Sn$_{2}$PbSi in C2/m; PBEsol; unit cell volume 509.6 Å³; number of formula units Z 4; volume per atom 31.85 Å³
AgSn$_{2}$ in C2/m; mBEEF; unit cell volume (Z = 4) 278.7 Å³